Computed values

Bi2CeTl3S6 (C2/m) | r²SCAN+rVV10 | unsigned on-site spin magnetic moment (Ce, w/ SOC) 0.94 μ_B | net spin magnetic moment including spin–orbit interaction 0.93 μB per formula unit
GdBiCuO4 (I4mm) | r²SCAN+U+rVV10 | unsigned on-site spin magnetic moment (Gd, w/ SOC) 6.85 μ_B | unsigned on-site spin magnetic moment (Cu, w/ SOC) 0.56 μ_B
AuCo4Ti (F-43m) | r²SCAN | unsigned on-site spin magnetic moment (Ti, w/ SOC) 0.89 μ_B | unsigned on-site spin magnetic moment (Co, w/ SOC) 1.83 μ_B | net spin magnetic moment including spin–orbit interaction 5.73 μB per formula unit
CsPuVCl6 (P312) | r²SCAN+U | unsigned on-site spin magnetic moment (Pu, w/ SOC) 4.56 μ_B | unsigned on-site spin magnetic moment (V, w/ SOC) 2.51 μ_B
Mg3ZrPt4 (P4/mmm) | r²SCAN | unsigned on-site spin magnetic moment (Zr, w/ SOC) 0.26 μ_B
Pu7SbBr12 (R-3) | r²SCAN+U | unsigned on-site spin magnetic moment (Pu, w/ SOC) 5.29 μ_B | net spin magnetic moment including spin–orbit interaction 40.08 μB per formula unit
FeFrI3 (C2/c) | r²SCAN+U+rVV10 | unsigned on-site spin magnetic moment (Fe, w/ SOC) 3.63 μ_B
Pt2CeBaAs2 (P-3m1) | r²SCAN | unsigned on-site spin magnetic moment (Ce, w/ SOC) 0.81 μ_B | net spin magnetic moment including spin–orbit interaction 0.76 μB per formula unit
UI2Cl (Cmcm) | r²SCAN+rVV10 | unsigned on-site spin magnetic moment (U, w/ SOC) 2.56 μ_B | net spin magnetic moment including spin–orbit interaction 2.90 μB per formula unit
MgCrSn4 (I4/mcm) | r²SCAN | unsigned on-site spin magnetic moment (Cr, w/ SOC) 3.40 μ_B
PuBrCl3 (Cmcm) | r²SCAN+rVV10 | unsigned on-site spin magnetic moment (Pu, w/ SOC) 3.70 μ_B | net spin magnetic moment including spin–orbit interaction 3.86 μB per formula unit
PaTlNaCl6 (P-31c) | r²SCAN+rVV10 | unsigned on-site spin magnetic moment (Pa, w/ SOC) 0.86 μ_B | net spin magnetic moment including spin–orbit interaction 0.93 μB per formula unit
MnLiFr2H6 (P-3m1) | r²SCAN | unsigned on-site spin magnetic moment (Mn, w/ SOC) 1.59 μ_B
Pt4Eu5 (Pnma) | r²SCAN | unsigned on-site spin magnetic moment (Eu, w/ SOC) 6.71 μ_B | net spin magnetic moment including spin–orbit interaction 34.80 μB per formula unit
Ti2SnP3O12 (R-3c) | r²SCAN+U | unsigned on-site spin magnetic moment (Ti, w/ SOC) 0.38 μ_B | net spin magnetic moment including spin–orbit interaction 1.00 μB per formula unit
IrEuP (P213) | r²SCAN | unsigned on-site spin magnetic moment (Eu, w/ SOC) 6.68 μ_B | net spin magnetic moment including spin–orbit interaction 6.83 μB per formula unit
LuPuSe2 (R-3m) | r²SCAN | unsigned on-site spin magnetic moment (Pu, w/ SOC) 5.02 μ_B | net spin magnetic moment including spin–orbit interaction 5.65 μB per formula unit
Pu2CrCs2Se6 (C2/m) | r²SCAN+rVV10 | unsigned on-site spin magnetic moment (Cr, w/ SOC) 3.01 μ_B | unsigned on-site spin magnetic moment (Pu, w/ SOC) 4.33 μ_B | net spin magnetic moment including spin–orbit interaction 11.72 μB per formula unit
Tl3UGe2Se6 (C2/m) | r²SCAN+rVV10 | unsigned on-site spin magnetic moment (U, w/ SOC) 1.24 μ_B
Cr3MnTl3Se8 (R-3m) | r²SCAN | unsigned on-site spin magnetic moment (Mn, w/ SOC) 3.59 μ_B | unsigned on-site spin magnetic moment (Cr, w/ SOC) 2.95 μ_B | net spin magnetic moment including spin–orbit interaction 12.08 μB per formula unit
HfMn3Ba4O12 (R-3m) | r²SCAN+U | unsigned on-site spin magnetic moment (Mn, w/ SOC) 2.56 μ_B
PuLi2Br6 (P-31c) | r²SCAN+rVV10 | unsigned on-site spin magnetic moment (Pu, w/ SOC) 3.82 μ_B | net spin magnetic moment including spin–orbit interaction 3.88 μB per formula unit
PuMgCl6 (C2/m) | r²SCAN+rVV10 | unsigned on-site spin magnetic moment (Pu, w/ SOC) 3.67 μ_B | net spin magnetic moment including spin–orbit interaction 3.85 μB per formula unit
Ra2SrNpO6 (P21/c) | r²SCAN+U | unsigned on-site spin magnetic moment (Np, w/ SOC) 0.98 μ_B